DFT results

Q: What does MACE-MPA-0 (machine-learned potential) give for Eu3Pd4In4 in I-43m?
A: The unit cell volume is 561.7 Å³ and the number of formula units Z is 2.

Q: What does PBE+D3(BJ) give for hexagonal BiSbTe4 in P-6m2?
A: The unit cell volume is 185.1 Å³ and the number of atoms in the cell is 6.

Task: estimate the rVV10 result for rhombohedral GeSc2Te4 in R3m.
Answer: unit cell volume (hexagonal axes) 635.2 Å³ and number of atoms in the cell 21

Q: What does DFT-r2SCAN give for tetragonal Ti3Al7 in I4_1/amd?
A: The unit cell volume (Z = 4) is 624.8 Å³.

Q: What does DFT-PBE give for monoclinic Al3InB2P2As4 in C2?
A: The unit cell volume (24 atoms) is 482.5 Å³.

Q: What does PBE+rVV10L give for tetragonal Pb2HfTiO6 in P4/mmm?
A: The unit cell volume is 132.5 Å³ and the number of formula units Z is 1.

Q: What does EAM (force field) give for AgAl in P-3m1 (remark: doubtful: it relaxed to a cell whose proportions differ from the given one's by over 8%)?
A: The unit cell volume is 67.95 Å³ and the number of formula units Z is 2.

Q: What does HSE06+D3 give for hexagonal GaS?
A: The unit cell volume (Z = 4) is 175.7 Å³.

Task: estimate the r2SCAN+rVV10 result for tetragonal Pb4HgSTe4 in I4mm.
Answer: unit cell volume 630.9 Å³ and number of atoms in the cell 20

Task: estimate the DFT-PBEsol result for monoclinic Ba6STeSe4 in C2/m.
Answer: unit cell volume 854.4 Å³ and number of atoms in the cell 24

Task: estimate the r2SCAN+rVV10 result for Bi3AlS6 in Cmc21.
Answer: unit cell volume (Z = 4) 973.6 Å³ and volume per atom 24.34 Å³

Task: estimate the MACE-MPA-0 (machine-learned potential) result for PtCoNi14 in Amm2.
Answer: unit cell volume (32 atoms) 360.8 Å³

Task: estimate the BEEF-vdW result for monoclinic NbCdI4 in C2/m.
Answer: unit cell volume (Z = 2) 456.1 Å³ and volume per atom 38.00 Å³

Q: What does SevenNet-0 (machine-learned potential) give for Fe3Pd4Ni2 in C2/m?
A: The unit cell volume (18 atoms) is 239.8 Å³.

Task: estimate the SCAN result for zinc blende BeSe.
Answer: unit cell volume (Z = 4) 136.9 Å³

Q: What does HSE12 give for Pt2PdCo3 in P3m1?
A: The unit cell volume (Z = 1) is 84.71 Å³.

Q: What does DFT-PBEsol give for monoclinic Y2Hf2O7 in C2/m?
A: The unit cell volume is 349.8 Å³ and the number of formula units Z is 2.

Task: estimate the PBE+D3 result for corundum-type Mg4Nb2O9.
Answer: unit cell volume (30 atoms) 324.0 Å³ and volume per atom 10.80 Å³

Q: What does DFT-PBEsol give for monoclinic LaHgHfAs3 in P2_1/m?
A: The unit cell volume is 267.5 Å³, the number of formula units Z is 2 and the volume per atom is 22.30 Å³.

Task: estimate the r2SCAN+rVV10 result for cubic Na3VTe4 in I-43m.
Answer: unit cell volume 481.0 Å³ and number of formula units Z 2

Q: What does DFT-r2SCAN give for tetragonal ScNbSi in P4/nmm?
A: The unit cell volume is 111.8 Å³, the number of formula units Z is 2 and the volume per atom is 18.63 Å³.

Q: What does DFT-PBE give for Cs2MnS2 in Ibam?
A: The unit cell volume (20 atoms) is 665.4 Å³ and the volume per atom is 33.27 Å³.

Task: estimate the DFT-PBEsol result for monoclinic LiCo2GaO4 in C2/m.
Answer: unit cell volume 150.6 Å³ and number of formula units Z 2

Task: estimate the HSE06+D3(BJ) result for rhombohedral MgAl2S4 in R-3m.
Answer: unit cell volume (hexagonal axes) 414.5 Å³, number of formula units Z 3 and volume per atom 19.74 Å³

Q: What does SevenNet-0 (machine-learned potential) give for cubic ScZnCoGa in F-43m?
A: The unit cell volume (Z = 4) is 233.1 Å³ and the volume per atom is 14.57 Å³.

Task: estimate the PBE+D3(BJ) result for trigonal PbSnP2 in P3m1.
Answer: unit cell volume (4 atoms) 120.9 Å³ and volume per atom 30.23 Å³

Q: What does HSE06+D3(BJ) give for monoclinic TeSe2 in C2/m?
A: The unit cell volume is 154.7 Å³, the number of formula units Z is 2 and the volume per atom is 25.79 Å³.

Task: estimate the HSE03 result for tetragonal Rh2ZnAuBi8 in I4/mmm.
Answer: unit cell volume 636.4 Å³ and number of formula units Z 2

Task: estimate the DFT-r2SCAN result for tetragonal Ba4PbBi2 in I-42d.
Answer: unit cell volume (28 atoms) 1232 Å³

Task: estimate the r2SCAN+rVV10 result for double perovskite Cs2KScCl6.
Answer: unit cell volume (40 atoms) 1262 Å³

Task: estimate the r2SCAN+rVV10 result for cubic Sn3As4 in P-43m.
Answer: unit cell volume 192.8 Å³, number of formula units Z 1 and volume per atom 27.54 Å³

Task: estimate the PET-OMat-S (machine-learned potential) result for orthorhombic HfZr2TiO8 in C222.
Answer: unit cell volume 330.2 Å³ and number of atoms in the cell 24